| crystal | symmetry | functional | remark | result |
|---|---|---|---|---|
| La2Mn2I | P-6m2 | LAK | - | unit-cell volume (5 atoms) 138.3 Å³ |
| SrHN | Cmcm | optB88-vdW | - | cell volume V (12 atoms) 178.3 Å³ |
| NbAg3Po4 | P-43m | r2SCAN+rVV10 | - | volume of the conventional unit cell (Z = 1) 267.8 Å³; volume per atom 33.47 Å³ |
| C10H6Se2 | P-1 | r2SCAN+D3(BJ) | doubtful: the cell isn't fully relaxed | cell volume V 418.6 Å³; number of atoms in the cell 36; volume per atom 11.63 Å³ |
| AlGa3P3Sb | P3m1 | PBEsol | - | cell volume 177.0 Å³; number of atoms in the cell 8; volume per atom 22.12 Å³ |
| TaAl8 | I4/mmm | HISS+SOC | - | volume of the conventional unit cell (Z = 2) 290.3 Å³ |
| Hg4O | Pmma | r2SCAN+rVV10 | - | unit cell volume 233.1 Å³; number of atoms in the cell 10 |
| Zr4GeTe3 | Pm-3m | r²SCAN | - | unit cell volume 192.2 Å³; number of formula units Z 1; volume per atom 24.03 Å³ |
| Zr2Ge2TeO | P4mm | PBE | - | unit cell volume (Z = 1) 113.6 Å³ |
| InAl4Sb5 | Cm | OFR2 | - | cell volume V 601.4 Å³; number of formula units Z 2 |
| Zr12CdTlC6Te4 | Amm2 | r²SCAN | - | cell volume (Z = 2) 876.5 Å³ |
| cubic CsPbCl3 | - | r²SCAN | - | conventional cell volume 183.2 Å³; number of formula units Z 1; volume per atom 36.65 Å³ |
| Sc3CoRuGa4 | P-6 | r²SCAN | - | unit cell volume 147.2 Å³; number of atoms in the cell 9; volume per atom 16.36 Å³ |
| Nb2TiAu2 | I4/mmm | MACE-MPA-0 (machine-learned potential) | - | conventional cell volume (10 atoms) 174.8 Å³ |
| RbLi2F3 | Immm | SevenNet-l3i5 (machine-learned potential) | - | volume of the conventional unit cell 156.7 Å³; number of atoms in the cell 12; volume per atom 13.06 Å³ |
| Ca2HgSb2 | Cmc21 | HSE06 | - | volume of the conventional unit cell (Z = 4) 594.6 Å³ |
| InGa5N6 | R3 | r²SCAN | - | unit cell volume (hexagonal axes, 36 atoms) 434.7 Å³ |
| InGeCrF6 | P3 | r2SCAN+rVV10 | doubtful | volume of the unit cell 142.9 Å³; number of atoms in the cell 9 |
| C4H6N2S2Si | Pmmn | HSE06+D3 | - | cell volume 420.4 Å³; number of formula units Z 2; volume per atom 14.01 Å³ |
| CdGePAs | I212121 | optB88-vdW | - | unit-cell volume 396.5 Å³; number of formula units Z 4 |
| AgO | P21/c | r²SCAN | - | cell volume V 108.2 Å³; number of formula units Z 4 |
| Na5Tl3Fe2O10 | C2/m | r2SCAN+U | - | cell volume V (40 atoms) 495.6 Å³ |
| HfPdAuIn | Imm2 | PBEsol | - | unit-cell volume 143.6 Å³; number of atoms in the cell 8; volume per atom 17.95 Å³ |
| Cu2NiSn3 | Cmmm | PBEsol | - | conventional cell volume 215.4 Å³; number of formula units Z 2; volume per atom 17.95 Å³ |